Computed values

crystal & symmetry & method & real part of the dielectric constant at a wavelength of 633 nm & imaginary part of the dielectric function at 633 nm \\
\hline
indium sulfide (In5S8) & F-43m & r2SCAN & 6.3 & 0.47 \\
Ba-La-Ga compound BaLaGa & P4/nmm & r2SCAN & 0.63 & 16 \\
Y-Ru-Zn compound YRuZn & Imma & r2SCAN & -4.6 & 23 \\
Fe-Pd compound FePd3 & Imm2 & r2SCAN & -10 & 26 \\
Sc3RuIn3Sn2 & P-62m & r2SCAN & 16 & 17 \\
Li4Ag4Al & I4/mmm & r2SCAN & -18 & 8.9 \\
La3S5 & P63/mcm & r2SCAN & 6.2 & 0.37 \\
BaAsN & C2/m & r²SCAN+rVV10 & 3.1 & 3.4 \\
NiRhCu2 & P4mm & r2SCAN & -17 & 23 \\
Y-Ni-Sn compound YNi4Sn6 & I-42m & r2SCAN & 3.1 & 24 \\
LaRuIrP2 & I-4m2 & r2SCAN & 7.9 & 16 \\
Sr-Ni-Ga compound Sr3Ni4Ga4 & I-43m & r2SCAN & -0.93 & 15 \\
Ta-Nb compound Ta11Nb & Cmmm & r2SCAN & -4.4 & 6.5 \\
Pa2H5 & Ibam & r2SCAN & -6.1 & 12 \\
Tm-Ir-Ga compound Tm3Ir3Ga8 & Immm & r2SCAN & 7.1 & 19 \\
Y-Pt-Cu compound YPtCu4 & F-43m & r2SCAN & -2.7 & 15 \\
palladium platinum selenide (PdPt2Se4) & Fd-3m & r2SCAN & 1.6 & 25 \\
Sc-Mg-Rh compound Sc2MgRh2 & Immm & r2SCAN & 4.0 & 19 \\
Hf-Ti-Ni compound HfTi2Ni9 & P4/mmm & r2SCAN & 4.6 & 56 \\
zirconium gallium silicide (Zr4GaSi) & P4/mcc & r2SCAN & 2.4 & 18 \\
zirconium manganese germanide (Zr2MnGe2) & P4/mbm & r2SCAN & 5.0 & 17 \\
calcium yttrium aluminum nitride (CaY2AlN) & P4/mmm & r2SCAN & 11 & 15 \\
Ir-Pd-Zn compound IrPd2Zn8 & Immm & r2SCAN & -3.8 & 18 \\
La4BiNS2 & Cmcm & r²SCAN+rVV10 & 6.5 & 5.2 \\
Pt-Cu-Sn compound Pt2CuSn & I4/mmm & r2SCAN & -0.54 & 12 \\
Ag-Ga compound Ag3Ga5 & Pmm2 & r2SCAN & -35 & 18 \\
gold gallium antimonide (Au6Ga2Sb) & C2/m & r2SCAN & -23 & 22 \\
In-Sn-Bi compound In3Sn2Bi & P21/m & r2SCAN & -31 & 29 \\
V-W-Al compound V2W6Al & C2/m & r2SCAN & 4.3 & 31 \\
V-Mn-Fe-Ir compound VMnFeIr & F-43m & r2SCAN & -5.6 & 39 \\
La-Rh-In compound La3Rh4In4 & Immm & r2SCAN & -1.2 & 22 \\
yttrium nickel phosphide (YNiP) & P63/mmc & r2SCAN & 1.2 & 9.0 \\